Calculated properties

Task: estimate the HISS+SOC result for BaPtCu$_4$ (P$\bar{6}$m2, no. 187).
Answer: unit-cell volume 106.2 Å³ and number of atoms in the cell 6

Task: estimate the DFT-PBEsol result for Mg$_3$ReH$_7$ (P6$_3$/mmc, no. 194).
Answer: volume of the unit cell (22 atoms) 210.3 Å³ and volume per atom 9.560 Å³

Task: estimate the DFT-PBEsol result for AlGaN$_2$ (P3m1, no. 156).
Answer: cell volume V (4 atoms) 43.68 Å³

Task: estimate the r²SCAN+U result for Ba4Fe6O13 (I-43m).
Answer: cell volume V (Z = 2) 890.1 Å³

Q: What does SevenNet-l3i5 (machine-learned potential) give for SrMgF$_4$ (I4$_1$/a, no. 88)?
A: The unit cell volume (Z = 4) is 354.2 Å³.

Q: What does DFT-r2SCAN give for Cd$_5$STe$_4$ (Cm, no. 8)?
A: The unit cell volume (20 atoms) is 660.3 Å³ and the volume per atom is 33.02 Å³.

Task: estimate the DFT-r2SCAN result for Ta$_8$CuSe$_2$ (P$\bar{4}$m2, no. 115).
Answer: unit cell volume 197.4 Å³ and number of formula units Z 1

Q: What does DFT-PBEsol give for B3 BeS?
A: The unit cell volume is 113.5 Å³ and the number of formula units Z is 4.

Task: estimate the PBE+D3(BJ) result for brucite MgH$_2$O$_2$.
Answer: cell volume V 39.83 Å³ and number of formula units Z 1

Task: estimate the DFT-r2SCAN result for FeAlF$_6$ (R$\bar{3}$, no. 148).
Answer: conventional cell volume (hexagonal axes, Z = 3) 279.4 Å³ and volume per atom 11.64 Å³

Task: estimate the DFT-PBEsol result for NbV$_4$W (F$\bar{4}$3m, no. 216).
Answer: unit-cell volume (24 atoms) 342.4 Å³

Q: What does DFT (LDA) give for fluorite CaF$_2$?
A: The volume of the conventional unit cell (Z = 4) is 151.8 Å³.